the Bethe-Salpeter equation (on r2SCAN's bands, from G0W0's gap) run on Na3TlF6 [P31c], gap: G0W0 finished: calculated photon energy of the first bright exciton (counted from G0W0's gap) = 5.60 eV